Computed values

Formula	Space group	Functional	Result
quaternary Heusler VMnCoAl	-	r2SCAN	cell volume V (16 atoms) 184.2 Å³
hexagonal TiAl	No. 187	RPBE	cell volume V 34.22 Å³; number of formula units Z 1
hcp Pt	No. 194	PBEsol	cell volume V (2 atoms) 30.19 Å³
Ir4Rh6Ni3Pt	P1	r2SCAN	cell volume V (14 atoms) 187.0 Å³
corundum-type In₂S₃	-	r2SCAN+rVV10	cell volume V (hexagonal axes, Z = 6) 661.7 Å³; volume per atom 22.06 Å³
Zr4In	I4/m	HSE06	cell volume V 228.1 Å³; number of atoms in the cell 10
trigonal Pb₃SrTa₂S₉	No. 164	r2SCAN	cell volume V 414.4 Å³; number of atoms in the cell 15
trigonal Zr₄VMo₁₂SbO₄₈	No. 143	r2SCAN+rVV10	cell volume V (66 atoms) 978.1 Å³